Within r2SCAN+rVV10, NaSn2Br5 in C2/c is found to have a volume of the unit cell of 958.7 Å³ and a number of formula units Z of 4.